Computed values

Crystal, Space group, Functional, Result
tetragonal SnRaLi2Se4, "I-42m, No. 121", MS-PBEl, unit-cell volume 462.1 Å³; number of formula units Z 2
tetragonal Al3CuPtRh, "P4mm, No. 99", r2SCAN, unit cell volume 81.23 Å³; number of formula units Z 1
tetragonal Au2Mg2Ba, "I4/mmm, No. 139", PET-OMat-S (machine-learned potential), cell volume 259.1 Å³; number of formula units Z 2
tetragonal Ag2PdY3, "P4/mmm, No. 123", MACE-MPA-0 (machine-learned potential), conventional cell volume 141.2 Å³; number of atoms in the cell 6
MgInAlO4, R3m, RPBE, "unit cell volume (hexagonal axes, 21 atoms) 250.3 Å³; volume per atom 11.92 Å³"
monoclinic Ti2SiGe, "C2/m, No. 12", optB88-vdW, unit-cell volume 125.4 Å³; number of formula units Z 2; volume per atom 15.67 Å³
hexagonal MgScCF, "P63mc, No. 186", r2SCAN, unit cell volume 109.3 Å³; number of atoms in the cell 8
tetragonal Co2YSi2, "P4/nmm, No. 129", r2SCAN, volume of the unit cell (Z = 2) 143.8 Å³
MgO, Fm-3m, LDA, volume of the conventional unit cell 72.01 Å³; number of formula units Z 4; volume per atom 9.001 Å³
tetragonal TiBaN2, "I-42d, No. 122", r2SCAN+D3(BJ)-ATM, volume of the conventional unit cell (16 atoms) 269.9 Å³
monoclinic SnNbS4, "P2/m, No. 10", rVV10, unit cell volume (Z = 1) 135.3 Å³
monoclinic ZnAuTi2Hf2, "Cm, No. 8", PBEsol, unit cell volume 212.7 Å³; number of formula units Z 2
tetragonal ZnAuPd2, "P4/mmm, No. 123", HSE06, unit-cell volume (Z = 1) 61.62 Å³
orthorhombic Ga2NiYb, "Cmcm, No. 63", r2SCAN, unit-cell volume 274.1 Å³; number of atoms in the cell 16
La2ScAlO6, C2/m, LDA, conventional cell volume 232.4 Å³; number of formula units Z 2; volume per atom 11.62 Å³
tetragonal CoUP2, "P4/nmm, No. 129", PET-OMat-S (machine-learned potential), unit-cell volume (8 atoms) 125.5 Å³; volume per atom 15.69 Å³